Compound, Symmetry, Method, Magnetisation μ_0M computed with the r²SCAN functional [T]
Mn2TlAs2, I4/mmm, DFT (r2SCAN), 0.00